Simulation summary

monoclinic GeSi2 [P21/m], neutral point defect V(Ge) (next to 2 Ge and 2 Si), 48-atom supercell by TM (remark: doubtful) → net spin moment of the cell 0.249 μB, largest spin moment on one atom 0.030 μB
trigonal VMo3SeTe7 [P3m1], point defect Br(Te) (site 6 of 7), 1 out of 21 by LDA (remark: doubtful: the moment doesn't fit the electron count, so bands are partly filled on this k-mesh) → net spin moment of the cell 1.811 μB, largest spin moment on one atom 0.680 μB
trigonal RhSrNaF6 [P312], point defect La(Sr), 16.7% La-doped by PBEsol → net spin moment of the cell 1 μB, largest spin moment on one atom 0.116 μB
cubic Co4B6O13 [I-43m], neutral point defect Cu(i), 46-atom supercell by LDA (remark: not the ground state) → net spin moment of the cell 23 μB, largest spin moment on one atom 2.479 μB
chalcopyrite ZnSiP2, point defect Bi(Si), 1 out of 8 by PBEsol+D3 (remark: doubtful) → net spin moment of the cell 0.000 μB, largest spin moment on one atom 0.000 μB
KNaSr2Br6 [R3], neutral Br vacancy (site 2 of 2), 30-atom cell by r2SCAN+rVV10 → net spin moment of the cell 1 μB, largest spin moment on one atom 0.059 μB
trigonal PbCoRuO6 [P312], neutral point defect Pb(i), 27-atom supercell by HSE12s → net spin moment of the cell 7.001 μB, largest spin moment on one atom 1.711 μB
orthorhombic ZnGeO3 [Pnma], point defect Mg(Ge), 1 out of 8 by PBEsol → net spin moment of the cell 1.968 μB, largest spin moment on one atom 0.146 μB
trigonal Al2Ca2Se5 [P-3m1], point defect P(Se) (6-fold site), 1 out of 20 by PBEsol+D3(BJ) (remark: doubtful: the moment doesn't fit the electron count, so bands are partly filled on this k-mesh) → net spin moment of the cell 0.555 μB, largest spin moment on one atom 0.118 μB
tetragonal GaIn3P2As2 [P-4m2], neutral point defect Ga(As) (site 3 of 3), 32-atom supercell by PBEsol+D3(BJ) (remark: doubtful) → net spin moment of the cell 0.410 μB, largest spin moment on one atom 0.061 μB
ZrMoO5 [C2/c], Cl substituting for O (site 2 of 3), 1 in 20 by mTASK → net spin moment of the cell 0.997 μB, largest spin moment on one atom 0.860 μB
MgAl2O4 spinel [Fd-3m], Cu substituting for Mg, 25% Cu by PBEsol → net spin moment of the cell 1 μB, largest spin moment on one atom 0.610 μB
orthorhombic VOF2 [Pnn2], point defect N(O), 1 out of 8 by r2SCAN → net spin moment of the cell 7 μB, largest spin moment on one atom 0.818 μB
tetragonal CrBa3O5 [I4/mcm], neutral point defect V(Ba) (8-fold site), 36-atom supercell by PBEsol+U → net spin moment of the cell 6 μB, largest spin moment on one atom 1.845 μB
monoclinic AlNaAsO4F [C2/c], neutral point defect V(F), 32-atom supercell by HLE16 → net spin moment of the cell 0.998 μB, largest spin moment on one atom 0.092 μB
CeRu2P2 [I4/mmm], neutral Ce vacancy, 25-atom cell by LDA → net spin moment of the cell 0.003 μB, largest spin moment on one atom 0.001 μB